Computed values

[r²SCAN] Ba₂Cu₂O₁₁Tb₂Ti₂ (P4/mmm) (remark: 4f levels left out; 4f moments left out): bandgap pressure coefficient αP = 7.2 meV/GPa, calculated hydrostatic deformation potential of the gap (dE_g/dlnV) = -0.99 eV, normalized volume derivative of the magnetic moment, (V/M)(dM/dV) = 0.10, bulk modulus B = 138 GPa
[r²SCAN] La6MgCo2 (Immm): ρλ along the worst axis = 33.1 ×10⁻¹⁶ Ω m²